Calculated properties

crystal	space group	method	result
SnTi₂	P6₃/mmc, No. 194	PBEsol	cell volume V (6 atoms) 106.2 Å³
α-GaLiO₂	-	MACE-MPA-0 (machine-learned potential)	cell volume V (hexagonal axes) 109.0 Å³; number of formula units Z 3
AgAl3	I4/mmm	EAM (force field)	unit cell volume (Z = 2) 133.7 Å³; volume per atom 16.72 Å³
Ir₄LaSr	F4̄3m, No. 216	PBEsol	volume of the unit cell (Z = 4) 446.1 Å³; volume per atom 18.59 Å³
ScVB2	P21/m	PBEsol	unit cell volume 85.67 Å³; number of atoms in the cell 8
TaTi2Mo9	Immm	EAM (force field)	unit cell volume 385.3 Å³; number of atoms in the cell 24
VZr₂C₃	Immm, No. 71	r2SCAN	unit cell volume 140.4 Å³; number of atoms in the cell 12
Nb₂MgPbSr₂O₉	P3̄m1, No. 164	PBE	volume of the unit cell (Z = 1) 198.8 Å³
YNa₃P₆O₁₈	P312, No. 149	r2SCAN	unit cell volume (Z = 1) 379.4 Å³
Cu₄AgBa₂Sb₃	P4̄m2, No. 115	PBEsol	volume of the conventional unit cell (10 atoms) 220.3 Å³
ordered CaMg₀.₅Zn₁.₅Au₂	P4̄m2, No. 115	r2SCAN	conventional cell volume 205.3 Å³; number of atoms in the cell 10; volume per atom 20.53 Å³
Ga2AlInO6	R3	MACE-MPA-0 (machine-learned potential)	cell volume (hexagonal axes) 310.4 Å³; number of formula units Z 3